Computed values

At the r2SCAN-L level, Au₂PdAg [No. 225] shows a unit cell volume of 277.3 Å³, a number of atoms in the cell of 16 and a volume per atom of 17.33 Å³.
At the PET-OMat-S (machine-learned potential) level, NiCu₃ [No. 123] shows a volume of the conventional unit cell of 45.88 Å³ and a number of formula units Z of 1.
According to PET-OMat-S (machine-learned potential), In2BAs3 [Imm2] has a unit cell volume (12 atoms) of 281.4 Å³.
At the r2SCAN0 level, RbKCu2H4 [F-43m] shows a unit-cell volume of 454.0 Å³ and a number of atoms in the cell of 32.
At the DFT (r2SCAN) level, TiNb₂P [No. 63] shows a unit cell volume (16 atoms) of 262.4 Å³ and a volume per atom of 16.40 Å³.
According to PET-OMat-S+D3(BJ) (machine-learned potential), GaBSi4P2 [I-4] has a unit cell volume of 275.3 Å³, a number of formula units Z of 2 and a volume per atom of 17.21 Å³.
At the DFT (PBEsol) level, RbCs2K2F5 [C2/m] shows a conventional cell volume of 448.2 Å³, a number of formula units Z of 2 and a volume per atom of 22.41 Å³.
At the PET-OMat-S (machine-learned potential) level, SrPtP6 [C2/m] shows a cell volume V of 358.3 Å³ and a number of atoms in the cell of 16.
At the PET-OMAD-S (machine-learned potential) level, SrZn₂SnGe [No. 107] shows a unit cell volume of 219.0 Å³, a number of atoms in the cell of 10 and a volume per atom of 21.90 Å³.
At the r2SCAN+rVV10 level, PdSe2 [Cmce] shows a unit cell volume (12 atoms) of 253.6 Å³.
According to WC, LaTaSbO [No. 129] has a unit cell volume (Z = 2) of 167.0 Å³.
At the PET-OMat-S (machine-learned potential) level, Fe2CoNiB2 [Cm] shows a unit cell volume of 106.7 Å³ and a number of atoms in the cell of 12.